Calculated properties

## NaSrFe₄As₄ [Cmmm]
DFT-r2SCAN results
unit cell volume (20 atoms): 392.6 Å³

## Al3GaP4 [P-43m]
GFN1-xTB (tight binding) results
volume of the unit cell: 173.3 Å³
number of formula units Z: 1

## Mn₂CuIn [F-43m]
DFT-r2SCAN results
volume of the unit cell: 247.9 Å³
number of formula units Z: 4
volume per atom: 15.50 Å³

## Hf2N2Se [P63/mmc]
vdW-DF3-opt1 results
unit cell volume: 147.9 Å³
number of formula units Z: 2
volume per atom: 14.79 Å³

## BaCo₃O₄ [Cmmm]
DFT-PBEsol results
volume of the unit cell: 229.2 Å³
number of atoms in the cell: 16

## Cd₃Se₂Te [Fdd2]
bond-order (force field) results
volume of the unit cell: 2838 Å³
number of atoms in the cell: 96

## Cr₂N [P-31m]
BEEF-vdW results
unit cell volume: 90.27 Å³
number of formula units Z: 3

## Zr₃GeO₈ [P2/m]
SevenNet-l3i5 (machine-learned potential) results
unit-cell volume: 149.2 Å³
number of atoms in the cell: 12